First-principles data

DFT-HSE06 run on Zr2BaNaO6 in P4/mmm, tetragonal finished: volume of the unit cell (Z = 1) = 144.7 Å³
DFT-r2SCAN run on ScPS2 in C2/c, monoclinic finished: unit cell volume = 318.8 Å³, number of atoms in the cell = 16
SCAN+rVV10 run on Nb2WTaS8 in P3m1, trigonal finished: cell volume = 230.9 Å³, number of formula units Z = 1, volume per atom = 19.24 Å³
DFT-r2SCAN run on MoK2O4 in Fd-3m, cubic finished: volume of the conventional unit cell (56 atoms) = 976.1 Å³
r2SCAN+U run on TaCrSr2O6 in Fm-3m, cubic finished: unit-cell volume = 492.0 Å³, number of formula units Z = 4, volume per atom = 12.30 Å³
DFT-r2SCAN run on Zr5S4 in I4/m, tetragonal finished: cell volume = 370.3 Å³, number of atoms in the cell = 18, volume per atom = 20.57 Å³
SevenNet-0 (machine-learned potential) run on Al2ScLaO6 in P-3m1, trigonal finished: unit cell volume = 120.5 Å³, number of atoms in the cell = 10
PET-OMat-S (machine-learned potential) run on CdHg2Zn2Se5 in I-4m2 finished: unit cell volume = 552.0 Å³, number of atoms in the cell = 20
GAM run on CdSe in P42/mnm, tetragonal finished: cell volume = 264.3 Å³, number of atoms in the cell = 8, volume per atom = 33.04 Å³
DFT-PBEsol run on FeSi-type RuGe finished: cell volume V (Z = 4) = 112.5 Å³, volume per atom = 14.07 Å³
DFT-r2SCAN run on BeZrSi in P63/mmc, hexagonal finished: conventional cell volume (6 atoms) = 87.18 Å³
RPBE run on galena (PbS) finished: volume of the conventional unit cell = 222.8 Å³, number of atoms in the cell = 8, volume per atom = 27.85 Å³